Calculated properties

Compound & Space group & Functional & Conventional cell volume (28 atoms) [Å³] \\
\hline
NaW2O2F9 & P2/c & r²SCAN+rVV10 & 411.0 \\